{"compound": "Ba2OsOF6", "space_group": "Cc", "method": "r²SCAN", "electron effective mass me* along the c direction [m_0]": 0.17}
{"compound": "Mg₂MnNb₂O₈", "space_group": "#15", "method": "r2SCAN+U", "electron effective mass at 9° from the normal to the ab plane [m_0]": 3.4, "electron mass 9° off the a-axis [m_0]": 9.3}